Calculated properties

According to SevenNet-l3i5 (machine-learned potential), FeNi₂HgN (P4/mmm) has a unit cell volume of 58.14 Å³ and a number of formula units Z of 1.
At the r2SCAN level, BaPbAl₄Se₄Te₄ (C222) shows a unit cell volume (Z = 2) of 883.4 Å³.
According to r2SCAN, DyPdIn (P6̄2m) has a conventional cell volume of 194.0 Å³ and a number of atoms in the cell of 9.
At the rev-vdW-DF2 level, SrNdGaO₄ (Pna2₁) shows a unit cell volume (28 atoms) of 371.8 Å³.
At the r2SCAN+D3 level, Rb₂SrCl₄ (I4/mmm) shows a unit cell volume of 513.7 Å³, a number of atoms in the cell of 14 and a volume per atom of 36.69 Å³.
At the PET-MAD-S 1.6 (machine-learned potential) level, ordered Ta₀.₇₅Nb₀.₂₅N (Imm2) shows a cell volume V (16 atoms) of 172.4 Å³ and a volume per atom of 10.77 Å³.
At the SG4 level, Ti₂Ta₃Hf₃ (Immm) shows a unit cell volume of 300.6 Å³ and a number of formula units Z of 2.
At the PBEsol level, ZnMoN₂ (P3m1) shows a unit cell volume (Z = 4) of 157.4 Å³ and a volume per atom of 9.838 Å³.
At the BLYP level, SrMgAg₂ (R3̄m) shows a unit-cell volume (hexagonal axes, 12 atoms) of 334.0 Å³ and a volume per atom of 27.83 Å³.
At the LC-ωPBE level, TlHF2 (R-3m) shows a cell volume V (hexagonal axes, 12 atoms) of 245.5 Å³.
At the r2SCAN+rVV10 level, SrAc5Se8 (I-4) shows a unit cell volume (Z = 2) of 815.4 Å³.
According to r2SCAN, Ba4AuZn2 (Cmcm) has a unit cell volume (28 atoms) of 1202 Å³.
At the LDA level, ScTiCu (P4/nmm) shows a cell volume of 96.33 Å³ and a number of formula units Z of 2.
According to PET-OMAD-S (machine-learned potential), In₃Sb (Fm3̄m) has a unit cell volume of 417.7 Å³, a number of formula units Z of 4 and a volume per atom of 26.11 Å³.
According to HSE06, CaBeZn₂O₄ (I4̄2m) has a unit cell volume (16 atoms) of 175.6 Å³.
According to HSE06, ZnPtF₆ (P3̄1c) has a conventional cell volume (16 atoms) of 202.5 Å³ and a volume per atom of 12.66 Å³.